| formula | symmetry | theory | modulus of rigidity (G) [GPa] | Young's modulus of elasticity [GPa] | Poisson ratio | calculated density [g cm⁻³] | bulk modulus under hydrostatic loading [GPa] | universal anisotropy index (5G_V/GR + KV/KR − 6) |
|---|---|---|---|---|---|---|---|---|
| Sc4Pt5In | P4/mmm, #123 | DFT (r2SCAN) | 42.2 | 116 | 0.37 | 11.9 | 148 | 0.62 |
| Ca2PdPtGe4 | Amm2, #38 | DFT (r2SCAN) | 29.1 | 76.8 | 0.32 | 7.23 | 61.0 | 1.7 |